First-principles data

Calculations on FeV3Nb2 (space group P63/mmc) with r2SCAN yield a volume of the conventional unit cell of 175.6 Å³ and a number of formula units Z of 2. Calculations on Li2KCsS2 (space group P4mm) with r2SCAN yield a volume of the conventional unit cell of 146.8 Å³ and a number of formula units Z of 1. With r2SCAN, we obtain for Dy4O5S (space group P2/m) a volume of the conventional unit cell of 314.2 Å³ and a number of atoms in the cell of 20. Calculations on Sc2Sn2Te5 (space group P-3m1) with rev-vdW-DF2 yield a volume of the conventional unit cell (9 atoms) of 279.7 Å³ and a volume per atom of 31.08 Å³. Calculations on InRbS2 (space group P63/mmc) with PBEsol yield a volume of the conventional unit cell (Z = 2) of 198.1 Å³. With LAK, we obtain for fluorite-type Sn2Pt a volume of the conventional unit cell of 281.2 Å³, a number of atoms in the cell of 12 and a volume per atom of 23.44 Å³. Calculations on Th2Ge (space group I4/mcm) with r²SCAN+SOC yield a volume of the conventional unit cell of 335.3 Å³ and a number of atoms in the cell of 12. With PBEsol, we obtain for CdKSbCl6 (space group P312) a volume of the conventional unit cell of 274.9 Å³, a number of atoms in the cell of 9 and a volume per atom of 30.54 Å³. Calculations on InAlPSb (space group P2221) with PET-MAD-S 1.6 (machine-learned potential) yield a volume of the conventional unit cell (8 atoms) of 217.9 Å³ and a volume per atom of 27.24 Å³. Calculations on aluminum telluride (Al2Te3) (space group Cmc21) with HSE06 yield a volume of the conventional unit cell of 655.6 Å³, a number of formula units Z of 4 and a volume per atom of 32.78 Å³. With LDA, we obtain for Cu2Na (space group Fd-3m) a volume of the conventional unit cell of 344.4 Å³ and a number of atoms in the cell of 24. Calculations on KLi2Cu3As2 (space group R-3m) with r²SCAN+rVV10 yield a volume of the conventional unit cell (hexagonal axes, 24 atoms) of 423.6 Å³.